r2SCAN run on Sr₂Cu₂CoO₂Se₂ in I4/mmm finished: conventional cell volume = 298.6 Å³, number of atoms in the cell = 18, volume per atom = 16.59 Å³
r2SCAN run on Sc₁₇CO₆N₁₀ in C2/m finished: volume of the conventional unit cell (Z = 2) = 767.7 Å³
vdW-DF-cx run on Nb₂PtTe₆ in P-31m finished: volume of the unit cell = 240.4 Å³, number of formula units Z = 1, volume per atom = 26.71 Å³
r2SCAN run on GdRu₂P₂ in I4/mmm finished: conventional cell volume (10 atoms) = 157.7 Å³
PBE run on ZrVTe8 in P422 finished: unit cell volume (10 atoms) = 307.1 Å³
r2SCAN run on Ba₃Y₂P₄ in P2₁/m finished: unit cell volume (36 atoms) = 1087 Å³
r2SCAN run on ferroelectric lithium metatantalate finished: unit cell volume (hexagonal axes, Z = 6) = 315.3 Å³, volume per atom = 10.51 Å³
PBE run on KWN2F in P4/mmm finished: cell volume (5 atoms) = 67.43 Å³, volume per atom = 13.49 Å³
MACE-MPA-0 (machine-learned potential) run on Y2S2Te in I4/mmm finished: cell volume V = 276.9 Å³, number of atoms in the cell = 10
rev-vdW-DF2 run on GeSn3S7Te in P3m1 finished: volume of the conventional unit cell = 277.2 Å³, number of formula units Z = 1
r2SCAN run on Li₇Ag₃₂AuF₄₀ in P4 finished: unit-cell volume (80 atoms) = 1048 Å³
PET-OMat-S (machine-learned potential) run on Fe6AlGa in Amm2 finished: conventional cell volume = 194.4 Å³, number of formula units Z = 2